Within GFN1-xTB (tight binding), Al2In2NP3 in #38 is found to have a volume of the unit cell (16 atoms) of 342.5 Å³. Within r2SCAN+U+rVV10, Fe2Tl2Br7 in #8 is found to have a unit cell volume of 776.2 Å³ and a number of atoms in the cell of 22.